Compound  Space group  Theory  Remark  Formation enthalpy [eV atom⁻¹]
InDy2Ge2  P4/mbm  r2SCAN  -  -0.8
Al4PAsSb2  Pmm2  PBEsol  -  -0.3
KRbGeSe2S  C2/m  r2SCAN+rVV10  -  -1.1
KCoPO4·H2O  Pc  r2SCAN+U  -  -1.9
InMn4CuSe8  F-43m  r2SCAN  -  -0.7
MgSr2Br6  C2/m  SOGGA  doubtful: it includes the strain energy of another functional's geometry  -2.0
Bi2OTe2  Cmc2_1  PBEsol  -  -0.5
FeBi2Te5  P1  r2SCAN+rVV10  -  -0.2